Calculated properties

compound, symmetry, method, result
VNi6Zn5, Cmmm, DFT (r2SCAN), zz component of the V electric-field-gradient tensor in its principal axis system -0.62 ×10²¹ V/m²; vanadium electric field gradient (EFG) asymmetry parameter 0.17; magnitude of CQ(V) 0.777 MHz; highest nuclear quadrupole resonance frequency of vanadium 0.166 MHz
413 MAX phase Ti4AlN3, -, DFT (r2SCAN), zz component of the Al electric-field-gradient tensor in its principal axis system -4.03 ×10²¹ V/m²; aluminum electric field gradient (EFG) asymmetry parameter 0.00; magnitude of CQ(Al) 14.3 MHz; highest nuclear quadrupole resonance frequency of aluminum 4.29 MHz
In5CrHf, P4/mmm, DFT (r2SCAN), zz component of the Hf electric-field-gradient tensor in its principal axis system -4.36 ×10²¹ V/m²; hafnium electric field gradient (EFG) asymmetry parameter 0.00; magnitude of CQ(Hf) 355 MHz; highest nuclear quadrupole resonance frequency of hafnium 76.1 MHz
Na2CaMnAl2P2O10H2F4, P-1, r2SCAN+U, zz component of the H electric-field-gradient tensor in its principal axis system 3.51 ×10²¹ V/m²; hydrogen electric field gradient (EFG) asymmetry parameter 0.08; magnitude of CQ(H) 0.243 MHz; highest nuclear quadrupole resonance frequency of hydrogen 0.187 MHz; zz component of the P electric-field-gradient tensor in its principal axis system 0.83 ×10²¹ V/m²; phosphorus electric field gradient (EFG) asymmetry parameter 0.32
InTaHf2, P4/mmm, DFT (r2SCAN), zz component of the Hf electric-field-gradient tensor in its principal axis system 2.42 ×10²¹ V/m²; hafnium electric field gradient (EFG) asymmetry parameter 0.00; magnitude of CQ(Hf) 197 MHz; highest nuclear quadrupole resonance frequency of hafnium 42.3 MHz; zz component of the Ta electric-field-gradient tensor in its principal axis system 30.7 ×10²¹ V/m²; tantalum electric field gradient (EFG) asymmetry parameter 0.00
VIrSrO6, C2, DFT (r2SCAN), zz component of the V electric-field-gradient tensor in its principal axis system 4.23 ×10²¹ V/m²; vanadium electric field gradient (EFG) asymmetry parameter 0.54; magnitude of CQ(V) 5.32 MHz; highest nuclear quadrupole resonance frequency of vanadium 1.11 MHz
ScPt6Ga, P4/mmm, DFT (r2SCAN), zz component of the Sc electric-field-gradient tensor in its principal axis system 0.11 ×10²¹ V/m²; scandium electric field gradient (EFG) asymmetry parameter 0.00; magnitude of CQ(Sc) 0.580 MHz; highest nuclear quadrupole resonance frequency of scandium 0.124 MHz; zz component of the Ga electric-field-gradient tensor in its principal axis system -0.13 ×10²¹ V/m²; gallium electric field gradient (EFG) asymmetry parameter 0.00
AuRhNiZr, Pmmm, DFT (r2SCAN), zz component of the Zr electric-field-gradient tensor in its principal axis system -0.91 ×10²¹ V/m²; zirconium electric field gradient (EFG) asymmetry parameter 0.78; magnitude of CQ(Zr) 3.87 MHz; highest nuclear quadrupole resonance frequency of zirconium 1.06 MHz; zz component of the Ni electric-field-gradient tensor in its principal axis system -2.75 ×10²¹ V/m²; nickel electric field gradient (EFG) asymmetry parameter 0.56